When Mg₅MnSe₆ in C2/m (evaluated at temperature T = 300 K) is calculated with r2SCAN, the median free path (heat carriers) is 48 nm, the median speed (heat carriers) is 3.0 km/s and the median lifetime (heat carriers) is 16 ps.

We ran r2SCAN+rVV10 on Rb2InP2S7 in C2/m and found that its nearest neighbours (P–S) is 1.98 Å, its nearest neighbours (In–S) is 2.55 Å and its nearest neighbours (Rb–S) is 3.33 Å.

When BaSrY4Cu2O10 in Pmc21 is calculated with r2SCAN+U, the nearest neighbours (Cu–O) is 1.97 Å, the nearest neighbours (Y–O) is 2.28 Å, the nearest neighbours (Sr–O) is 2.52 Å and the nearest neighbours (Ba–O) is 2.55 Å.

When MgSc₂Nb₃N₆ in C2/m is calculated with r2SCAN, the absorption of a small sphere in water (400 to 700 nm) is 26 μm²/μm³ and the absorption of a small sphere in water (700 to 1350 nm) is 4.7 μm²/μm³.